1. tetragonal La5SnBi4 [I4/m]: r²SCAN+rVV10 imaginary part of the interband dielectric function at 3 eV 11, imaginary part of the interband dielectric function at 5 eV 9.8
2. Ca2PdPtZn [Imm2]: DFT-r2SCAN imaginary part of the interband dielectric function at 0.5 eV 31, imaginary part of the interband dielectric function at 0.75 eV 24, imaginary part of the interband dielectric function at 1 eV 24, imaginary part of the interband dielectric function at 1.25 eV 14, imaginary part of the interband dielectric function at 1.5 eV 12, imaginary part of the interband dielectric function at 2 eV 10
3. trigonal Zr8In2C3N3 [P-3m1]: DFT-r2SCAN imaginary part of the interband dielectric function at 3 eV 11, imaginary part of the interband dielectric function at 5 eV 8.2
4. CoRuP [P4/nmm]: DFT-r2SCAN imaginary part of the interband dielectric function at 0.5 eV 15, imaginary part of the interband dielectric function at 0.75 eV 17, imaginary part of the interband dielectric function at 1 eV 22, imaginary part of the interband dielectric function at 1.25 eV 27, imaginary part of the interband dielectric function at 1.5 eV 28, imaginary part of the interband dielectric function at 2 eV 34
5. V2NiSi [P4/mmm]: DFT-r2SCAN imaginary part of the interband dielectric function at 3 eV 16, imaginary part of the interband dielectric function at 5 eV 13
6. rhombohedral Ca3Ni6Cu2Al [R-3m]: DFT-r2SCAN imaginary part of the interband dielectric function at 0.5 eV 66, imaginary part of the interband dielectric function at 0.75 eV 58, imaginary part of the interband dielectric function at 1 eV 38, imaginary part of the interband dielectric function at 1.25 eV 35, imaginary part of the interband dielectric function at 1.5 eV 31, imaginary part of the interband dielectric function at 2 eV 17
7. monoclinic BaAg2Al3 [C2/m]: DFT-r2SCAN imaginary part of the interband dielectric function at 0.5 eV 62, imaginary part of the interband dielectric function at 0.75 eV 51, imaginary part of the interband dielectric function at 1 eV 47, imaginary part of the interband dielectric function at 1.25 eV 35, imaginary part of the interband dielectric function at 1.5 eV 31, imaginary part of the interband dielectric function at 2 eV 17
8. orthorhombic LaRuZn4 [Pmma]: DFT-r2SCAN imaginary part of the interband dielectric function at 3 eV 13, imaginary part of the interband dielectric function at 5 eV 7.5
9. Mg4Au2Ga [R-3m]: DFT-r2SCAN imaginary part of the interband dielectric function at 0.5 eV 79, imaginary part of the interband dielectric function at 0.75 eV 66, imaginary part of the interband dielectric function at 1 eV 61, imaginary part of the interband dielectric function at 1.25 eV 34, imaginary part of the interband dielectric function at 1.5 eV 29, imaginary part of the interband dielectric function at 2 eV 20
10. orthorhombic SrPd2Sb [Pnma]: DFT-r2SCAN imaginary part of the interband dielectric function at 0.5 eV 13, imaginary part of the interband dielectric function at 0.75 eV 16, imaginary part of the interband dielectric function at 1 eV 16, imaginary part of the interband dielectric function at 1.25 eV 15, imaginary part of the interband dielectric function at 1.5 eV 15, imaginary part of the interband dielectric function at 2 eV 17
11. hexagonal Y2VB6 [P6/mmm]: DFT-r2SCAN imaginary part of the interband dielectric function at 3 eV 11, imaginary part of the interband dielectric function at 5 eV 9.6
12. cubic Tm6Cu16Al7 [Fm-3m]: DFT-r2SCAN imaginary part of the interband dielectric function at 3 eV 9.8, imaginary part of the interband dielectric function at 5 eV 7.2
13. tetragonal MnPd6Sn [P4/mmm]: DFT-r2SCAN imaginary part of the interband dielectric function at 0.5 eV 64, imaginary part of the interband dielectric function at 0.75 eV 44, imaginary part of the interband dielectric function at 1 eV 35, imaginary part of the interband dielectric function at 1.25 eV 29, imaginary part of the interband dielectric function at 1.5 eV 26, imaginary part of the interband dielectric function at 2 eV 25
14. Pt5InSb [P4/mmm]: DFT-r2SCAN imaginary part of the interband dielectric function at 0.5 eV 48, imaginary part of the interband dielectric function at 0.75 eV 30, imaginary part of the interband dielectric function at 1 eV 62, imaginary part of the interband dielectric function at 1.25 eV 69, imaginary part of the interband dielectric function at 1.5 eV 47, imaginary part of the interband dielectric function at 2 eV 34
15. orthorhombic YRu2Al10 [Cmcm]: DFT-r2SCAN imaginary part of the interband dielectric function at 0.5 eV 44, imaginary part of the interband dielectric function at 0.75 eV 38, imaginary part of the interband dielectric function at 1 eV 31, imaginary part of the interband dielectric function at 1.25 eV 28, imaginary part of the interband dielectric function at 1.5 eV 26, imaginary part of the interband dielectric function at 2 eV 35
16. orthorhombic V3W2Mo3 [Immm]: DFT-r2SCAN imaginary part of the interband dielectric function at 0.5 eV 93, imaginary part of the interband dielectric function at 0.75 eV 52, imaginary part of the interband dielectric function at 1 eV 42, imaginary part of the interband dielectric function at 1.25 eV 39, imaginary part of the interband dielectric function at 1.5 eV 33, imaginary part of the interband dielectric function at 2 eV 27